Calculated properties

Ba2BiFeO6 (space group Fm-3m, cubic) | r²SCAN+U | Ba root mean square displacement (1D RMSD) at 298 K 0.076 Å | Bi root mean square displacement (1D RMSD) at 298 K 0.051 Å | Fe root mean square displacement (1D RMSD) at 298 K 0.064 Å | O root mean square displacement (1D RMSD) at 298 K 0.094 Å
HfNi2Si2 (space group I4/mmm) | r2SCAN | Hf root mean square displacement (1D RMSD) at 298 K 0.068 Å | Ni root mean square displacement (1D RMSD) at 298 K 0.070 Å | Si root mean square displacement (1D RMSD) at 298 K 0.067 Å
KCr3Se3 (space group P63/m) | r2SCAN | K root mean square displacement (1D RMSD) at 298 K 0.162 Å | Cr root mean square displacement (1D RMSD) at 298 K 0.105 Å | Se root mean square displacement (1D RMSD) at 298 K 0.109 Å
wurtzite BAs | r2SCAN | B root mean square displacement (1D RMSD) at 298 K 0.064 Å | As root mean square displacement (1D RMSD) at 298 K 0.053 Å
CmTeCl (space group P4/nmm, tetragonal) | r²SCAN+rVV10 | per-axis r.m.s. atomic displacement of Cm at T = 298 K 0.088 Å | Te root mean square displacement (1D RMSD) at 298 K 0.088 Å | Cl root mean square displacement (1D RMSD) at 298 K 0.096 Å
double perovskite Eu2HoTaO6 | r2SCAN | Eu root mean square displacement (1D RMSD) at 298 K 0.085 Å | Ho root mean square displacement (1D RMSD) at 298 K 0.063 Å | Ta root mean square displacement (1D RMSD) at 298 K 0.058 Å | O root mean square displacement (1D RMSD) at 298 K 0.089 Å
BaMgSi (space group Pnma, orthorhombic) | r2SCAN | Ba root mean square displacement (1D RMSD) at 298 K 0.115 Å | Mg root mean square displacement (1D RMSD) at 298 K 0.119 Å | Si root mean square displacement (1D RMSD) at 298 K 0.105 Å
ordered SrTe0.8Se0.2 (space group I4/mmm, tetragonal) | r²SCAN+rVV10 | Sr root mean square displacement (1D RMSD) at 298 K 0.108 Å | Te root mean square displacement (1D RMSD) at 298 K 0.102 Å | Se root mean square displacement (1D RMSD) at 298 K 0.111 Å